In₂ScKBr₆ in R3 was studied in DFT (r2SCAN), where its unit cell volume (hexagonal axes) equals 1071 Å³ and its number of formula units Z equals 3.
Within vdW-DF-cx, palladium(II) disulfate (PdS₂O₇) in P2₁/c is found to have a cell volume (40 atoms) of 620.0 Å³ and a volume per atom of 15.50 Å³.
NbW6 in Fmmm was studied in GFN1-xTB (tight binding), where its volume of the unit cell equals 473.5 Å³ and its number of formula units Z equals 4.
SnSr₃Se₄ in Pm3̄m was studied in r2SCAN+rVV10, where its unit cell volume (8 atoms) equals 236.5 Å³.
Within SevenNet-l3i5 (machine-learned potential), In₇PAs₄Sb₂ in R3m is found to have a unit cell volume (hexagonal axes) of 1306 Å³ and a number of atoms in the cell of 42.
Within PET-MAD-S 1.6 (machine-learned potential), GaInAs₂ in Pmc2₁ is found to have a unit cell volume (8 atoms) of 204.5 Å³.
IF in Cmcm was studied in optB88-vdW (remark: doubtful: it relaxed to a cell whose proportions differ from the given one's by over 8%), where its unit cell volume (Z = 4) equals 227.3 Å³.
Within r2SCAN+rVV10, C12H14N2O4S in Pc is found to have a conventional cell volume of 619.7 Å³ and a number of formula units Z of 2.
Within DFT (r2SCAN), Cd₈SSe₇ in P3m1 is found to have a conventional cell volume (16 atoms) of 455.7 Å³.
Within PET-OMat-S (machine-learned potential), Zn2Al2InMnS8 in C2/m is found to have a volume of the conventional unit cell of 536.3 Å³, a number of atoms in the cell of 28 and a volume per atom of 19.15 Å³.
Within SevenNet-0 (machine-learned potential), BaCsH₃ in Pm3̄m is found to have a volume of the unit cell (Z = 1) of 133.0 Å³.
AlIn₂Sb₃ in Pm was studied in DFT (r2SCAN), where its cell volume V equals 398.3 Å³ and its number of atoms in the cell equals 12.
Within r2SCAN+rVV10, Sn₂AuNi in P3̄m1 is found to have a unit cell volume of 77.24 Å³, a number of atoms in the cell of 4 and a volume per atom of 19.31 Å³.
Within PET-OMAD-S (machine-learned potential), GaCuRu in I4mm is found to have a volume of the unit cell (Z = 2) of 77.15 Å³.
Ge₃Si₂C in Imm2 was studied in DFT (PBEsol), where its cell volume equals 213.0 Å³ and its number of atoms in the cell equals 12.
InAgCu2 in P-3m1 was studied in SCAN, where its unit cell volume (Z = 1) equals 63.43 Å³.
Within DFT (r2SCAN), Be₂ScB in Cmcm is found to have a unit cell volume (16 atoms) of 173.0 Å³.
GaMgLa in P6₃/mmc was studied in hybrid DFT (HSE06), where its cell volume equals 156.1 Å³ and its number of formula units Z equals 2.
ZrTaSn₂O₆ in R3m was studied in DFT (PBEsol), where its unit cell volume (hexagonal axes) equals 415.4 Å³ and its number of atoms in the cell equals 30.
Within DFT (r2SCAN), Hg₄Zr₅C₂N₂ in R3̄m is found to have a unit cell volume (hexagonal axes) of 644.3 Å³ and a number of formula units Z of 3.
Within DFT (PBEsol), YSeF in P4/nmm is found to have a unit cell volume (Z = 2) of 103.0 Å³ and a volume per atom of 17.17 Å³.
Within MACE-MPA-0 (machine-learned potential), LaAl2Ge2 in P-3m1 is found to have a cell volume V (5 atoms) of 113.4 Å³.
Within SevenNet-0 (machine-learned potential), SnCoCu₂ in F4̄3m is found to have a unit-cell volume (16 atoms) of 220.2 Å³.
Within r2SCAN+D3(BJ)-ATM, Cd₄MgSe₅ in R3m is found to have a conventional cell volume (hexagonal axes, 30 atoms) of 839.4 Å³ and a volume per atom of 27.98 Å³.
PbGa2GeS6 in Fdd2 was studied in r2SCAN+rVV10, where its conventional cell volume equals 3776 Å³, its number of atoms in the cell equals 160 and its volume per atom equals 23.60 Å³.
SnSi3 in P-4m2 was studied in PET-OMat-S (machine-learned potential), where its cell volume (4 atoms) equals 95.26 Å³.
GaCuTi₂ in I4/mmm was studied in MACE-MPA-0 (machine-learned potential), where its volume of the unit cell (8 atoms) equals 121.3 Å³.
MgHg2MnTe4 in P-4m2 was studied in hybrid DFT (HSE06) (remark: not the ground state), where its cell volume (8 atoms) equals 273.9 Å³.
Cr₆ScGe₆ in P6/mmm was studied in DFT (r2SCAN), where its cell volume (13 atoms) equals 179.1 Å³ and its volume per atom equals 13.78 Å³.
Within DFT (r2SCAN), Sn8GeSi in I-4 is found to have a volume of the unit cell of 644.4 Å³ and a number of formula units Z of 2.
Within SevenNet-0 (machine-learned potential), MnCo2Ge in I4/mmm is found to have a volume of the unit cell of 94.27 Å³ and a number of atoms in the cell of 8.
Within r2SCAN+U, SrMo2O2(P2O7)2 in P21/c is found to have a cell volume V (Z = 2) of 588.3 Å³ and a volume per atom of 12.79 Å³.